DFT results

Within DFT-r2SCAN, CaGa2Sb2O7 (space group No. 155) is found to have a B_0 of 61 GPa.

gamma-MoNi3 was studied in DFT-r2SCAN, where its B_0 equals 256 GPa.

Within DFT-r2SCAN, Y2MnPt3Si4 (space group No. 115) is found to have a B_0 of 167 GPa.

Within DFT-r2SCAN, CaPbTe2 (space group P4/mmm) is found to have a B_0 of 41 GPa.

Mn3Fe4Pd (space group P4mm) was studied in DFT-r2SCAN, where its B_0 equals 116 GPa.

Within DFT-r2SCAN, CuZr2Se4 (space group Fd-3m) is found to have a B_0 of 80 GPa.

CeMnGe (space group No. 129) was studied in DFT-r2SCAN, where its B_0 equals 63 GPa.

Within DFT-PBEsol, ScInN2 (space group Pmm2) (3 + 3 superlattice) is found to have a B_0 of 142 GPa.

Within DFT-r2SCAN, scandium monoxide (space group No. 59) is found to have a B_0 of 135 GPa.

Within rVV10, HfSn2S3Se3 (space group No. 146) is found to have a B_0 of 34 GPa.

Within DFT-r2SCAN, Sc3Ir2Cu (space group Cmmm) is found to have a B_0 of 146 GPa.

Within r2SCAN+rVV10, MgPt2Ge (space group No. 63) is found to have a B_0 of 151 GPa.